Calculated properties

When Ag2HgSiS4 (space group No. 33) is calculated with r2SCAN, the density is 5.30 g/cm³, the energy above competing phases is -12 meV/atom and the cohesive energy is 3.26 eV/atom.
We ran r2SCAN on K2CuF5 (space group No. 123) and found that its nearest neighbours (Cu–F) is 1.87 Å and its nearest neighbours (K–F) is 2.82 Å.